Compound & Space group & Functional & Result \\
\hline
Cu(OH)F & P21/c & r2SCANh & volume of the conventional unit cell 143.4 Å³; number of formula units Z 4 \\
orthorhombic Ti$_2$VSi$_3$ & Amm2 & r2SCAN & conventional cell volume 166.2 Å³; number of atoms in the cell 12 \\
hexagonal ScOCl (scandium oxychloride) & P$\bar{6}$m2 & r2SCAN+rVV10 & unit cell volume (3 atoms) 52.98 Å³ \\
monoclinic Li$_4$CuFeO$_4$ & P2/m & PBE & unit-cell volume 96.49 Å³; number of formula units Z 1; volume per atom 9.649 Å³ \\
CeRh2O5 & Pnma & r2SCAN & unit cell volume (32 atoms) 363.5 Å³ \\
trigonal RbPbIrH$_6$ & P3m1 & PET-OMat-S (machine-learned potential) & volume of the unit cell 141.3 Å³; number of formula units Z 1 \\
monoclinic InGa$_4$Sb$_5$ & Cm & LDA & volume of the unit cell 584.5 Å³; number of atoms in the cell 20 \\
Fr2NiO2 & I4/mmm & r2SCAN+U+rVV10 & volume of the conventional unit cell (Z = 2) 270.4 Å³ \\
tetragonal GeTe$_3$ & P4/mmm & r2SCAN+rVV10 & unit cell volume (Z = 1) 117.8 Å³ \\
orthorhombic La$_4$GeZrO$_{10}$ & Amm2 & r2SCAN & unit-cell volume 540.8 Å³; number of formula units Z 2 \\
TiZrO4 & P4/mmm & SevenNet-l3i5 (machine-learned potential) & unit cell volume 62.59 Å³; number of formula units Z 1 \\
Pb2CGe & P-4m2 & SevenNet-l3i5 (machine-learned potential) & cell volume (Z = 1) 103.8 Å³ \\